| crystal | symmetry | case | theory | result |
|---|---|---|---|---|
| CoNbO4 | C2/m | at 600 K | r2SCAN+U | frequency at 50% cumulative lattice thermal conductivity 88 cm^-1; frequency at 90% cumulative lattice thermal conductivity 294 cm^-1 |
| Zr3IrAu2Al3 | P-62m | - | r²SCAN | real dielectric function ε_1(633 nm) 5.3; imaginary part of the dielectric function at 633 nm 21 |
| Ti3VAl2 | Cmmm | - | r2SCAN+SOC | magnetization due to electron spin 0.10 T |
| HfMnIrRh | F-43m | - | r²SCAN | C12 175.2 GPa; C44 109.9 GPa; maximum local spin moment 4.075 Bohr magnetons; ν_H 0.335; polycrystalline P-wave velocity 4.684 km s⁻¹; polycrystalline transverse sound velocity 2.335 km s⁻¹ |